Calculated properties

ZnMnSr2O2Te2 (Cm, #8) by r²SCAN+rVV10 → total spin moment 0.00 μB per formula unit
OsRb2Br6 (Fm-3m, #225) by DFT (r2SCAN) (remark: another spin order may be lower) → total spin moment 2.00 μB per formula unit